DFT results

| crystal | symmetry | case | method | remark | result |
|---|---|---|---|---|---|
| YAcNa2S4 | P2/m, monoclinic | arsenic replacing sulfur (next to 2 Ac, 3 Na and 1 Y), 1/16 substitution | GGA-PBEsol | - | net spin magnetisation per cell 1 μ_B |
| silica (SiO2) | Ibam, orthorhombic | copper replacing silicon (site 1 of 2), 1/12 substitution | r2SCAN+D3(BJ)-ATM | - | net spin magnetisation per cell 3 μ_B; max. atomic spin moment ms 1.146 μ_B |
| BiYLi2Te4 | P2/m, monoclinic | neutral yttrium vacancy, supercell of 32 atoms | r2SCAN+D3(BJ) | doubtful: the moment doesn't fit the electron count, so bands are partly filled on this k-mesh | net spin magnetisation per cell 1.836 μ_B; max. atomic spin moment ms 0.239 μ_B |
| Mo2TiSe2Te4 | P3m1, trigonal | bromine replacing tellurium (site 2 of 4), 1/16 substitution | DFT-LDA | doubtful | net spin magnetisation per cell 0.002 μ_B; max. atomic spin moment ms 0.000 μ_B |
| silver chloride (AgCl) | R3m, rhombohedral | selenium replacing chlorine (site 2 of 4), 1/16 substitution | HSE | doubtful | net spin magnetisation per cell 1 μ_B |
| cubic hafnium pyrovanadate | Pa-3, cubic | antimony replacing hafnium, 1/4 substitution | TM | doubtful | net spin magnetisation per cell 0.485 μ_B; max. atomic spin moment ms 0.063 μ_B |
| 3C-silicon carbide | F-43m, cubic | vanadium replacing silicon, 3.7% V doping | LAK | - | net spin magnetisation per cell 1 μ_B; max. atomic spin moment ms 0.999 μ_B |
| PbLi2GeCl6 | R3, rhombohedral | antimony replacing germanium, 1/4 substitution | r²SCAN | - | net spin magnetisation per cell 1 μ_B; max. atomic spin moment ms 0.400 μ_B |
| ScNaS2 | R-3m, rhombohedral | arsenic replacing sulfur, 1/14 substitution | r2SCAN+D3(BJ)-ATM | - | net spin magnetisation per cell 1 μ_B; max. atomic spin moment ms 0.388 μ_B |
| V2CaO5 | Pmmn, orthorhombic | indium replacing calcium, 1/4 substitution | GGA-PBEsol | doubtful | net spin magnetisation per cell 0.006 μ_B; max. atomic spin moment ms 0.680 μ_B |
| Pd3Pt12Ru | P4/mmm, tetragonal | cobalt replacing platinum (site 3 of 5), 1/24 substitution | r²SCAN | doubtful | net spin magnetisation per cell 5.014 μ_B |
| Ag3PSe4 | P-43n | neutral P vacancy, 32-atom cell | vdW-DF2 | doubtful: the cell's symmetry or starting geometry may have kept it from a lower structure | net spin magnetisation per cell 0.992 μ_B; max. atomic spin moment ms 0.163 μ_B |
| CaMgGe | P4/nmm | Sb substituting for Ge, 1 in 8 | DFT-LDA | doubtful | net spin magnetisation per cell 0.000 μ_B; max. atomic spin moment ms 0.000 μ_B |
| orthorhombic silver aluminate | - | cobalt replacing aluminum, 1/8 substitution | optB86b-vdW+U | - | net spin magnetisation per cell 4 μ_B; max. atomic spin moment ms 3.006 μ_B |
| HfMnF6 | Fm-3m, cubic | niobium replacing hafnium, 1/4 substitution | GGA-PBEsol | - | net spin magnetisation per cell 21 μ_B; max. atomic spin moment ms 4.364 μ_B |
| tetragonal barium molybdate | - | cadmium replacing molybdenum, 1/4 substitution | optB88-vdW+U | - | net spin magnetisation per cell 4 μ_B; max. atomic spin moment ms 0.707 μ_B |
| Mn3Nb2Ge | R-3m, rhombohedral | neutral manganese vacancy, supercell of 24 atoms | r²SCAN | doubtful | net spin magnetisation per cell 18.79 μ_B |
| CrCsSe2 | R-3m, rhombohedral | chlorine replacing selenium, 1/14 substitution | r2SCAN+rVV10 | - | net spin magnetisation per cell 22 μ_B; max. atomic spin moment ms 3.366 μ_B |
| indium vanadate-V | - | phosphorus replacing oxygen (2-fold site), 3.12% P doping | r²SCAN | - | net spin magnetisation per cell 1 μ_B; max. atomic spin moment ms 0.686 μ_B |
| lithium tetraiodogallate (LiGaI4) | I-4, tetragonal | lead replacing gallium, 1/5 substitution | r²SCAN | - | net spin magnetisation per cell 1 μ_B; max. atomic spin moment ms 0.153 μ_B |
| hcp Co | P63/mmc | Be substituting for Co, 1 in 36 | GGA-PBEsol | doubtful | net spin magnetisation per cell 54.64 μ_B |
| NiNaAsO4 | R-3, rhombohedral | tin replacing arsenic, 1/6 substitution | GGA-PBEsol | - | net spin magnetisation per cell 11 μ_B; max. atomic spin moment ms 1.528 μ_B |
| RuZrI6 | P31m, trigonal | yttrium replacing zirconium, 1/6 substitution | r2SCAN+rVV10 | - | net spin magnetisation per cell 1 μ_B; max. atomic spin moment ms 0.230 μ_B |
| delafossite silver indium oxide | - | iron replacing indium, 1/7 substitution | PBEsol+SOC | - | net spin magnetisation per cell 1.076 μ_B; max. atomic spin moment ms 1.076 μ_B; maximum absolute local orbital moment 0.467 μ_B |
| lanthanum aluminate (LaAlO3) | Imma, orthorhombic | germanium replacing aluminum, 25% Ge doping | GGA-PBEsol | doubtful | net spin magnetisation per cell 0.388 μ_B; max. atomic spin moment ms 0.055 μ_B |
| Al5Ga3P5As3 | Cm, monoclinic | neutral phosphorus vacancy (site 4 of 5), supercell of 32 atoms | TASK | doubtful | net spin magnetisation per cell 1.014 μ_B |
| ε-gallium selenide | - | gold replacing selenium (site 2 of 2), 1/16 substitution | TASK | doubtful | net spin magnetisation per cell 1 μ_B |
| Cu2Ni3Ru2 | R-3m, rhombohedral | gold replacing nickel (next to 12 Ni), 16.7% Au doping | optB88-vdW | doubtful | net spin magnetisation per cell 1.881 μ_B |
| CaIrO3-type sodium zinc fluoride | - | neutral fluorine vacancy (site 2 of 2), supercell of 30 atoms | r2SCAN+rVV10 | - | net spin magnetisation per cell 1 μ_B; max. atomic spin moment ms 0.141 μ_B |
| kesterite CZTS | - | chromium replacing zinc, 1/4 substitution | r²SCAN | - | net spin magnetisation per cell 4 μ_B; max. atomic spin moment ms 3.510 μ_B |
| RhCuF6 | P-31c, trigonal | oxygen replacing fluorine, 2.78% O doping | r2SCAN+D3(BJ) | - | net spin magnetisation per cell 13 μ_B; max. atomic spin moment ms 1.015 μ_B |
| GaZn3ScO6 | R3m, rhombohedral | neutral zinc vacancy (site 3 of 3), supercell of 33 atoms | DFT-LDA | - | net spin magnetisation per cell 1.932 μ_B; max. atomic spin moment ms 0.427 μ_B |